monoclinic rhenium germanide (ReGe₂) in #12 / DFT (r2SCAN) / unit cell volume (Z = 4) 193.1 Å³
cubic TaNi₂Ga intermetallic in #225 / MS-B86bl / unit cell volume (16 atoms) 207.5 Å³
monoclinic barium vanadium fluoride (Ba₂V₃F₁₀) in #12 / r²SCAN+U / unit cell volume 849.0 Å³ / number of formula units Z 4
triclinic ReInO₄F₂ in #2 / r²SCAN+rVV10 / unit cell volume (Z = 2) 240.2 Å³ / volume per atom 15.01 Å³
tetragonal lanthanum scandium zinc carbide (La₃Sc₃Zn₂C₂) in #115 / PET-MAD-S 1.6 (machine-learned potential) / unit cell volume 223.6 Å³ / number of formula units Z 1 / volume per atom 22.36 Å³
tetragonal potassium palladium phosphide (KPd₂P₂) in #139 / r²SCAN+SOC / unit cell volume (10 atoms) 214.9 Å³
monoclinic Mn₈CoCa₈Si₇O₃₂ in #8 / hybrid DFT (HSE06) / unit cell volume (112 atoms) 1427 Å³
SrLaSc3RuSn2 in P4/mmm / DFT (r2SCAN) / unit cell volume 428.8 Å³ / number of atoms in the cell 16
KCdCl3 in Pnma / HSE06+D3 / unit cell volume (Z = 4) 496.4 Å³
tetragonal Ni₃Ir₅ intermetallic in #115 / DFT (r2SCAN) / unit cell volume (Z = 1) 103.6 Å³ / volume per atom 12.95 Å³
orthorhombic ordered Mg₀.₅Zn₀.₅O in #59 / DFT (r2SCAN) / unit cell volume 76.32 Å³ / number of atoms in the cell 8
monoclinic scandium palladium germanide (Sc₂PdGe₃) in #8 / DFT (r2SCAN) / unit cell volume (Z = 2) 214.4 Å³
trigonal niobium tantalum carbide (NbTa₂C₃) in #164 / DFT (r2SCAN) / unit cell volume (Z = 1) 66.94 Å³
tetragonal strontium titanium iridium oxide (Sr₄Ti₃IrO₁₂) in #83 / hybrid DFT (HSE06) / unit cell volume 237.4 Å³ / number of atoms in the cell 20
monoclinic silver iron chromium oxide (Ag₃Fe₃CrO₈) in #12 / PBE+U / unit cell volume 400.8 Å³ / number of formula units Z 2
tetragonal SnCO₄ in #125 / MACE-MPA-0 (machine-learned potential) / unit cell volume (Z = 2) 111.5 Å³
monoclinic calcium iron nitride (Ca₂Fe₂N₃) in #12 / DFT-PBEsol / unit cell volume (Z = 2) 167.3 Å³ / volume per atom 11.95 Å³
monoclinic calcium zinc fluoride (CaZnF₄) in #13 / DFT (r2SCAN) / unit cell volume (12 atoms) 149.6 Å³ / volume per atom 12.47 Å³
orthorhombic barium nickel oxide (Ba₆Ni₃O₁₀) in #71 / DFT (r2SCAN) / unit cell volume 609.5 Å³ / number of atoms in the cell 38
tetragonal strontium hafnium oxide (Sr₄Hf₃O₁₀) in #139 / SevenNet-0 (machine-learned potential) / unit cell volume (34 atoms) 501.1 Å³
Ca2N in R-3m / DFT (r2SCAN) / unit cell volume (hexagonal axes, Z = 3) 216.8 Å³
tetragonal ordered PbZr₀.₅Ti₀.₅O₃ in #99 / DFT-PBE / unit cell volume (10 atoms) 143.3 Å³
cubic lithium zinc chloride (Li₆ZnCl₈) in #225 / DFT-PBEsol / unit cell volume (Z = 4) 1053 Å³
rhombohedral magnesium mercury zinc telluride (MgHg₂ZnTe₄) in #160 / PET-MAD-S 1.6 (machine-learned potential) / unit cell volume (hexagonal axes) 645.0 Å³ / number of formula units Z 3 / volume per atom 26.88 Å³
rock-salt HfC in Fm-3m / DFT (LDA) / unit cell volume (8 atoms) 95.93 Å³
Ta3Ru4Cu in Pmmm / DFT (r2SCAN) / unit cell volume 120.1 Å³ / number of atoms in the cell 8
monoclinic Ca₆Fe₂Sn₇ intermetallic in #12 / DFT (r2SCAN) / unit cell volume (30 atoms) 813.0 Å³
N-Nb₂O₅ / HISS / unit cell volume 1549 Å³ / number of formula units Z 16
triclinic In₆Ga₂BAl₃Sb₁₂ in #1 / DFT-PBEsol / unit cell volume (Z = 1) 735.5 Å³
hexagonal RhZn₂Ga intermetallic in #194 / PET-OMat-S (machine-learned potential) / unit cell volume 125.4 Å³ / number of atoms in the cell 8
TlTaS4 in C2/c / r²SCAN+rVV10 / unit cell volume (Z = 4) 606.7 Å³
trigonal zirconium beryllium arsenide (ZrBeAs₂) in #156 / hybrid DFT (HSE06) / unit cell volume 75.56 Å³ / number of atoms in the cell 4 / volume per atom 18.89 Å³